Calculated properties

PET-OMat-S (machine-learned potential) predicts that Fe4GeSi3 (R3) has a cell volume V (hexagonal axes) of 272.9 Å³ and a number of atoms in the cell of 24.
PBE+U predicts that TmGd2Ag3Ga8 (Immm, #71) has a cell volume (28 atoms) of 543.8 Å³.
r²SCAN predicts that Am2O2(CN2) (P-3m1, #164) has a unit cell volume of 106.3 Å³ and a number of atoms in the cell of 7.
r²SCAN predicts that NaLuSe2 (R-3m) has a cell volume (hexagonal axes, 12 atoms) of 294.4 Å³ and a volume per atom of 24.53 Å³.
GGA-PBEsol predicts that orthorhombic lithium gallium disulfide has a volume of the unit cell (16 atoms) of 317.0 Å³ and a volume per atom of 19.81 Å³.
PET-OMAD-S (machine-learned potential) gives Mg2La2Sb2N (I4/mmm) a cell volume V (Z = 2) of 326.8 Å³.
r²SCAN gives CaYMgSi2 (Pnma, #62) a volume of the conventional unit cell of 450.2 Å³ and a number of formula units Z of 4.
SevenNet-0 (machine-learned potential) gives NiFe (C2/m, #12) a unit cell volume (Z = 2) of 45.20 Å³ and a volume per atom of 11.30 Å³.